DFT results

Formula & Space group & System & Functional & Remark & Sommerfeld constant [mJ/(mol K²)] \\
\hline
TaMnTe₂ & P2₁/c, No. 14 & - & PBEsol+DMFT & doubtful: the k-mesh, or the interpolation on it, may be too coarse & 11.640 \\
V2WS4Te2 & P3m1 & - & PBEsol+DMFT & - & 30.303 \\
HfMoSe₃Te & P3m1, No. 156 & - & PBEsol+DMFT & - & 4.152 \\
Ta5Mn & Cmmm & - & PBEsol+DMFT & - & 16.314 \\
TiFeIrGa & F-43m, No. 216 & (110) surface, 8.4 Å film & PBEsol+DMFT & - & 22.332 \\
Ti₂N & P-31m, No. 162 & - & PBEsol+DMFT & - & 6.609 \\
CoIn₂ & I4/mcm, No. 140 & - & PBEsol+DMFT & - & 6.219 \\
Zr₃Co₃Zn₂Hg & Amm2, No. 38 & Amm2 order with 33% unlike pairs & PBEsol+DMFT & - & 22.689 \\